Calculated properties

compound; space group; functional; absorption of a small sphere in water (400 to 700 nm) [μm²/μm³]; absorption of a small sphere in water (700 to 1350 nm) [μm²/μm³]
cubic NbCr4Sn; F-43m, no. 216; DFT (r2SCAN); 9.6; 2.6